{"compound": "ErP", "space_group": "P63/mmc", "method": "DFT-PBEsol", "remark": "another spin order may be lower", "magnetic moment [μB per formula unit]": 2.78}